Calculated properties

crystal  space group  case  theory  remark  result
Sc2NiIn2Sn4  Cmmm  -  DFT (r2SCAN)  -  elastic constant (C11) 132 GPa; elastic constant (C12) 34.8 GPa; elastic constant (C13) 72.4 GPa; elastic constant (C22) 118 GPa; elastic constant (C23) 39.4 GPa; elastic constant (C33) 122 GPa
tetragonal Rb₂Ca₂BiP  No. 99  -  r2SCAN+rVV10  -  energy above hull 32 meV/atom; cohesive energy 2.93 eV/atom; density 3.67 g/cm³; formation energy with spin-orbit coupling -0.894 eV/atom
Zr3Rh4In  Pmma  -  DFT (r2SCAN)  -  mean interband ε2 from 800 to 2500 nm 33
cubic NbLiCu₄  No. 216  -  r2SCAN+SOC  -  formation energy 0.1 eV/atom
Zr5Pd  P4/mmm  -  DFT (r2SCAN)  -  states at the Fermi level per eV per atom of its element (Zr 4d) 0.99; states at the Fermi level per eV per atom of its element (Pd 4d) 0.25
hexagonal PuF₃  No. 194  -  DFT (r2SCAN)  -  bulk modulus 132 GPa
orthorhombic PrNiC₂  No. 38  -  DFT (r2SCAN)  metallic, and in good metals electrons carry most of the heat  bulk over shear modulus 1.64; longitudinal sound speed 6.29 km/s; transverse sound speed 3.65 km/s; mean sound speed 4.05 km/s; Debye temperature 506 K; minimum lattice thermal conductivity 1.3 W/(m K)
rhombohedral In₆NP₄As  No. 146  -  hybrid DFT (HSE06)  -  calculated band gap 0.5 eV
tetragonal Mn₃Ir  No. 123  -  DFT (r2SCAN)  -  resistivity times mean free path along worst axis 18.6 ×10⁻¹⁶ Ω m²; spin polarisation of current -18 %
Y2ScRuGa3Ge2  Amm2  -  DFT (r2SCAN)  -  mean interband ε2 from 800 to 2500 nm 18
tetragonal Cd₃P₂  -  -  DFT (r2SCAN)  -  mean Bader basin volume (Cd) 21.7 Å³; mean Bader basin volume (P) 27.1 Å³
tetragonal CaLa₄Al₅  No. 123  -  DFT (r2SCAN)  -  mean Bader charge (Ca) 1.26 e; mean Bader charge (La) 1.10 e; mean Bader charge (Al) -1.13 e
monoclinic Bi₂CuAlS₅  No. 11  -  r2SCAN+rVV10  -  calculated band gap 0.3 eV
tetragonal Ga₂Te₅  No. 87  -  r2SCAN with spin–orbit coupling  The undoped crystal's own electrons and holes change the coefficient by 10 μV/K or more up to 10¹⁸ per cm³ at 900 K, and the second set's often at heavier doping and lower temperature too. Those values hang on the gap, and on giving electrons and holes the same relaxation time. r2SCAN usually makes a gap too narrow. HSE06 gives these bands a gap of 1.44 eV  undoped Seebeck coefficient with scattering by density of states (600 K) -853 μV/K; undoped Seebeck coefficient with scattering by density of states (900 K) -532 μV/K
orthorhombic Sr₂AgAu  No. 38  -  DFT (r2SCAN)  -  formation energy -0.6 eV/atom
Y2MgCu3Ge4  P-4m2  -  DFT (r2SCAN)  -  volume 18 Å³/atom
Ti2Ta2Co  I4/mmm  -  optB86b-vdW  -  largest spin moment on one atom 0.001 μB
Zr7Co2Pd2  Imm2  -  DFT (r2SCAN)  -  states at the Fermi level per eV per atom of its element (Zr 4d) 0.96; states at the Fermi level per eV per atom of its element (Co 3d) 0.57; states at the Fermi level per eV per atom of its element (Pd 4d) 0.19
rhombohedral MnTiCl₆  No. 148  [112̄0], [0001] shear strain component = +3.38%  DFT-PBEsol  -  magnetic moment 0.6 μB/atom
tetragonal Sr₂PtAuN  No. 123  -  DFT (r2SCAN)  -  states at the Fermi level per eV per atom of its element (Sr 4d) 0.37; states at the Fermi level per eV per atom of its element (Pt 5d) 0.33; states at the Fermi level per eV per atom of its element (Au 5d) 0.023; states at the Fermi level per eV per atom of its element (N 2p) 0.29
In(101)/CaTiO₃(001) interface  -  -  r2SCAN+rVV10  this method failed a lab check: a work of adhesion's change between two substrates  work of separation 0.530 J/m²; work of adhesion (at most twice the metal's surface energy) 0.534 J/m²; contact angle 88.0 degrees
Ba2MoZnN  P4/mmm  -  BEEF-vdW  -  density of states within about 0.2 eV of the Fermi level 0.838 states/eV per atom; spin polarisation near the Fermi level -27.07 %; largest spin moment on one atom 1.614 μB
monoclinic ordered RuSe₀.₅S₁.₅  No. 4  holes in the valence band  r2SCAN with spin–orbit coupling  The undoped crystal's own electrons and holes change the coefficient by 10 μV/K or more up to 10¹⁸ per cm³ at 600 K and up to 10²⁰ at 900 K, and the second set's often at heavier doping and lower temperature too. Those values, of which some even have their sign reversed, hang on the gap, and on giving electrons and holes the same relaxation time. r2SCAN usually makes a gap too narrow. HSE06 gives these bands a gap of 1.45 eV  highest power factor over relaxation time (300 K) 33 ×10¹⁰ W/(m K² s); highest power factor over relaxation time (600 K) 49 ×10¹⁰ W/(m K² s); highest power factor over relaxation time (900 K) 55 ×10¹⁰ W/(m K² s)
orthorhombic RbPaF₆  No. 67  external pressure of 2.5 GPa  DFT (r2SCAN)  doubtful  hole mass (harmonic mean over directions) 4.137 m_e
monoclinic ordered Si₀.₅Ge₂.₅P₄  No. 9  -  PET-MAD-S 1.6 (machine-learned potential)  -  shear modulus (Hill average) 29.75 GPa; Young's modulus (Hill average) 74.61 GPa; highest zone-centre vibration of the computed cell 498.1 cm⁻¹; energy of mixing from Si3P4 and Ge3P4 in the P31c structure 0.851 meV/atom; Poisson's ratio (Hill average) 0.254; longitudinal speed of sound in a polycrystal 5.120 km/s
tetragonal BaPtGe₃  No. 107  -  DFT (r2SCAN)  -  bulk modulus 84 GPa
Ruddlesden-Popper Ba₂ZrO₄  -  -4.5% isotropic strain within the (001) plane  rigid-ion Morse (force field)  -  lowest optical phonon at the zone centre (negative if imaginary) 87.74 cm⁻¹
K2NiF4-type Ba₂ZrS₄  -  holes in the valence band  HSE06 with spin–orbit coupling  -  Seebeck coefficient at 300 K (doping 1e+18 per cm³) 580 μV/K; Seebeck coefficient at 300 K (doping 1e+19 per cm³) 383 μV/K; Seebeck coefficient at 300 K (doping 1e+20 per cm³) 196 μV/K; Seebeck coefficient at 300 K (doping 1e+21 per cm³) 85 μV/K
trigonal ordered MgS₀.₁₂₅Se₀.₈₇₅  No. 156  -1.5% isotropic strain within the (0001) plane  vdW-DF-C09  -  electron effective mass 0.20 m_e
amorphous FeCoNbB (atomic ratio Fe:Co:Nb:B = 45:18:11:26)  -  -  DFT (r2SCAN)  a learned potential made the glass  harmonic heat capacity (100 K) 0.216 J/(g K); harmonic heat capacity (150 K) 0.308 J/(g K); harmonic heat capacity (200 K) 0.366 J/(g K); harmonic heat capacity (250 K) 0.404 J/(g K); harmonic heat capacity (300 K) 0.429 J/(g K); harmonic heat capacity (400 K) 0.459 J/(g K)
VSe2  Fmm2  -  r2SCAN+rVV10  -  volume 21 Å³/atom
rhombohedral CaSnF₆(011̄2)/hexagonal MoTe₂(0001)  -  -  r2SCAN+rVV10  -  work of separation 0.197 J/m²; shortest distance across 3.11 Å; interface dipole 0.218 eV